Calculated properties

Crystal; Symmetry; Case; Method; Result
C49 hafnium disilicide; Cmcm, orthorhombic; lead-for-silicon substitution (next to 4 Hf and 4 Si), dopant: Pb, 25%; TM; density of states within about 0.4 eV of the Fermi level 0.303 states/eV per atom
YMn₂Al₂C; P4/mmm, tetragonal; -; PBEsol+SOC; "density of states within about 0.4 eV of the Fermi level 0.542 states/eV per atom; largest spin moment on one atom 1.029 μB; largest orbital moment on one atom, in size 0.010 μB"
PtCu₆Zn; P6̄m2, hexagonal; silver-for-copper substitution (site 1 of 2), 1 in every 18 substituted; r²SCAN; density of states within about 0.4 eV of the Fermi level 0.329 states/eV per atom
Mg4Ag4Bi3Sb; I4mm; -; rMS-RPBEl; density of states within about 0.4 eV of the Fermi level 0.209 states/eV per atom